Calculated properties

Crystal	Symmetry	System	Theory	Result
Cs₂KAgO₂	Pnnm	-	r²SCAN+rVV10	cell volume per atom 25 A^3/atom
BaPd2In2	C2/m	-	r2SCAN	interband ε_2 at 3 eV 6.0; interband ε_2 at 5 eV 4.8
Ti₅Ni₄P₄	I4/m	-	r2SCAN	ε′(633 nm) 1.3; Im(ε) at 633 nm 17
Sr₂(CN₂)Cl₂	C2/m	strontium vacancy	r²SCAN with HSE06 band edges	(-/2-) double acceptor level above the valence band 2.13 eV; (-/2-) double acceptor level below the conduction band 3.33 eV
Y4Ga2Al	R-3m	-	HSE06	lowest zone-center optical phonon frequency (negative if imaginary) 79.89 cm^-1
YNiSi	Pnma	(001) surface plane, top layer Y, then NiSi	r2SCAN	shift of the outer Y atoms toward the vacuum, relative to the slab midplane 0.04 Å
Sc₂NiPtC	P4/mmm	-	r2SCAN	CIELAB lightness L* 77; CIE 1976 a* coordinate -8; CIELAB b* 9; C* value in CIELAB color space 12
LaAsO4	I41/a	(112) surface, ending in O over O, O and O, from the bulk band edges	HSE06	surface IP 8.3 eV
Sr₃CrS₅	P6₃/mcm	-	r2SCAN	polarised reflectance contrast ΔR at 633 nm 13 points; ⟨ε_2^inter⟩ (λ = 800–2500 nm) 0.2; ⟨σ_abs⟩/V over the 700–1350 nm band for a small sphere in H₂O 10.3 μm² per μm³; ⟨σ_abs⟩/V over the 400–700 nm band for a small sphere in H₂O 7.0 μm² per μm³
tricalcium uranate (Ca₃UO₆)	R3̄	temp. 300 K	r2SCAN	ω at 50% κ_ph accumulation 55 cm^-1; ω at 90% κ_ph accumulation 172 cm^-1
SrCaSn	Pnma	-	r2SCAN	pressure shift rate of the highest-frequency vibrational mode 6.9 cm-1/GPa; Gruneisen parameter of the highest phonon mode 1.17; minimum phonon Gruneisen parameter with a low-frequency cutoff of 50 cm-1 0.6; modulus of volume elasticity 32 GPa
Cs₃V₄O₈(TeO₃)₂Cl	Pnnm	-	r²SCAN+U	first-neighbor distance r(V–O) 1.61 Å; first-neighbor distance r(Te–O) 1.87 Å; first-neighbor distance r(Cs–O) 3.12 Å; first-neighbor distance r(Cs–Cl) 3.41 Å